Computed values

ordered KSr0.5Ca0.5F3 (P21/c) was studied in r2SCAN + spin-orbit coupling, where its valence spin splitting equals 0.00 meV, its valence spin splitting coefficient α equals 0.00 eV Å, its conduction spin splitting equals 0.00 meV and its conduction spin splitting coefficient α equals 0.00 eV Å.
Fm-3m CaF2(110) on I-42d ZnSnP2(100), fit 2 was studied in r2SCAN+rVV10 with HSE06 band edges, where its valence offset (film less substrate) equals -3.19 eV and its conduction offset (film less substrate) equals 4.59 eV.